Computed values

r2SCAN+rVV10, harmonic predicts that CdTe [Pa-3] (element: Te) has a root-mean-square displacement of Te along one axis at 298 K by r2SCAN with dispersion forces of 0.124 Å.